Within r2SCAN+rVV10, Ta<sub>2</sub>S<sub>8</sub>At (I422, tetragonal) is found to have an energy above the convex hull of 39 meV atom⁻¹, a density of states at the Fermi energy of 0.12 per eV per atom, a bare linear specific-heat coefficient γ<sub>b</sub> of 3.1 mJ/(mol K²), a theoretical density of 5.25 g cm⁻³ and a ΔH<sub>f</sub> (incl. SOC) of -0.656 eV per atom.
ordered In<sub>0.5</sub>Ga<sub>0.5</sub>P<sub>0.5</sub>Sb<sub>0.5</sub> (P222<sub>1</sub>, orthorhombic) was studied in PBEsol, where its lowest zone-centre optic mode frequency (negative when imaginary) equals 47.78 cm-1, its average linear CTE at 300 K equals 5.100 ppm/°C, its macroscopic Grüneisen parameter at 300 K equals 0.612, its C<sub>P</sub>(T = 300 K) equals 46.74 J/(mol K) and its third-law entropy at 298.15 K equals 72.40 J/(mol K).